DFT results

We ran r2SCAN meta-GGA on the Ba2CeRuO6 (100) surface in Fm-3m (on: cation) and found that its adsorption energy of CO on a metal or metalloid ion is -1.29 eV and its adsorption energy of H2O on a metal or metalloid ion is -0.79 eV.
We ran r2SCAN meta-GGA on the Cu2Ti3O7 (10-1) surface in P-1 (on: cation) and found that its adsorption energy of CO on a metal or metalloid ion is -0.91 eV, its adsorption energy of H2O on a metal or metalloid ion is -0.86 eV and its adsorption energy of CO on a metal or metalloid ion less that of H2O is -0.05 eV.